Computed values

Formula	Space group	Theory	Result
TaNbSi	#156	r2SCAN	cell volume V (3 atoms) 52.86 Å³
NaIn	Fd-3m	PBE	conventional cell volume 419.3 Å³; number of atoms in the cell 16
NbPd2Al	#123	r2SCAN	unit cell volume (4 atoms) 60.32 Å³
Sc4Al2O	#139	r²SCAN+rVV10	cell volume (14 atoms) 269.6 Å³
Sc6Te2Se	#12	r2SCAN	volume of the conventional unit cell (Z = 2) 410.2 Å³
PdTe	Fm-3m	PET-OMAD-S (machine-learned potential)	volume of the conventional unit cell 168.0 Å³; number of atoms in the cell 8
Ba3V2S8	#15	r2SCAN	unit cell volume 1374 Å³; number of atoms in the cell 52
ScGaAl2O6	R3	PBEsol	unit-cell volume (hexagonal axes) 290.6 Å³; number of formula units Z 3
Cu2Al2STe3	#5	MACE-MPA-0 (machine-learned potential)	volume of the unit cell 411.3 Å³; number of atoms in the cell 16
LiMg2AlO4	Cmmm	r²SCAN+rVV10	unit cell volume (16 atoms) 138.2 Å³
IrC	P63/mmc	PBEsol	unit-cell volume 39.77 Å³; number of formula units Z 2; volume per atom 9.944 Å³
KCuCdS2	Cmme	PET-OMAD-S (machine-learned potential)	unit cell volume 471.7 Å³; number of formula units Z 4
In4GaAlAs6	#156	PET-MAD-S 1.6 (machine-learned potential)	cell volume V 318.6 Å³; number of atoms in the cell 12
PbHfO2S	#123	r2SCAN	unit-cell volume (Z = 1) 86.16 Å³
Ba3Mn2O8	R-3m	MS0	cell volume V (hexagonal axes) 615.4 Å³; number of atoms in the cell 39
ZnGaAlO4	Imma	r2SCAN	unit cell volume (Z = 4) 276.9 Å³
K2RbCl3	I4/mmm	PET-MAD-S 1.6+D3(BJ) (machine-learned potential)	volume of the unit cell 384.3 Å³; number of atoms in the cell 12; volume per atom 32.03 Å³
Ti2AlC	R3m	SevenNet-0 (machine-learned potential)	cell volume (hexagonal axes) 167.4 Å³; number of atoms in the cell 12
SiCN2	#31	PBEsol	cell volume V (8 atoms) 71.44 Å³
IrAsS	#31	PET-MAD-S 1.6 (machine-learned potential)	unit cell volume (6 atoms) 101.8 Å³
Mg8PdAg2	#12	r2SCAN	cell volume 432.7 Å³; number of formula units Z 2; volume per atom 19.67 Å³
HfW2CN2	#156	PBEsol	volume of the conventional unit cell 63.63 Å³; number of atoms in the cell 6
Hg2VF6	Imma	r²SCAN+U	cell volume (Z = 4) 1248 Å³
Fe11Ti4O20	#15	r²SCAN+U	unit cell volume (Z = 4) 1547 Å³
Zn3PtO5	#55	r2SCAN	unit cell volume (Z = 4) 406.4 Å³
HgBe5S3Se3	#156	HSE06	cell volume V (12 atoms) 208.3 Å³; volume per atom 17.36 Å³
SnGe2Si3N8	Pm	PBE+D3(BJ)	volume of the conventional unit cell 168.4 Å³; number of formula units Z 1; volume per atom 12.03 Å³
Pb8SeS5Te2	#42	r2SCAN	unit-cell volume 1887 Å³; number of atoms in the cell 64
CdHg5S4Se2	#1	BEEF-vdW	conventional cell volume 333.8 Å³; number of atoms in the cell 12; volume per atom 27.81 Å³
Sc2Fe3Os	#194	r2SCAN	volume of the unit cell (12 atoms) 181.2 Å³
delafossite PdCoO2	#166	r²SCAN+rVV10	unit cell volume (hexagonal axes) 121.5 Å³; number of formula units Z 3; volume per atom 10.12 Å³
Y3Co8Al	#160	r2SCAN	unit cell volume (hexagonal axes) 531.7 Å³; number of formula units Z 3; volume per atom 14.77 Å³